First-principles data

Formula & Space group & Functional & Result \\
\hline
NaCd2AlTe4 & I-42m & PBEsol & calculated E$_{gap}$ 1.15 eV \\
tetragonal Ti$_3$MnCo$_2$ & #123 & r²SCAN & principal EFG component V$_{zz}$ at the Mn site 2.59 ×10²¹ V/m²; manganese electric field gradient (EFG) asymmetry parameter 0.00; absolute value of the nuclear quadrupole coupling constant of manganese 20.7 MHz; highest NQR transition frequency for Mn 6.21 MHz; principal EFG component V$_{zz}$ at the Co site -1.53 ×10²¹ V/m²; cobalt electric field gradient (EFG) asymmetry parameter 0.00 \\
orthorhombic CuGaTeSe & #24 & r2SCAN+SOC & depth of the split-off band below the valence-band maximum 0.36 eV; hole-band spin splitting 0.00 meV; VB spin-splitting coefficient α 0.15 eV Å; conduction-electron spin splitting 0.00 meV; spin-splitting coefficient α$_{CB}$ 0.13 eV Å \\
tetragonal MgCoGe & #129 & r²SCAN & compression modulus 88 GPa \\
Li2PbGeTe3Se & Cm & r²SCAN & mean atomic volume 29.9 A^3/atom \\
Ga4AlAsP4 & R3m & HSE06 & calculated smallest direct gap 2.199 eV; directionally averaged hole effective mass (harmonic mean) 0.249 m_0 \\
HfZrN & P3m1 & r²SCAN & compression modulus 163 GPa \\
rhombohedral Rh$_3$Ga$_4$ & #166 & r²SCAN & CIE L* 79; CIELAB a* (+ red, − green) -3; b* value 12; C* 12 \\